Computed values

| Crystal | Space group | Functional | Energy of mixing from B4PAsSb2 and B4PAsBi2 in the R3m structure [meV/atom] |
|---|---|---|---|
| B8P2As2Bi3Sb | Pm | DFT (PBEsol) | 1.058 |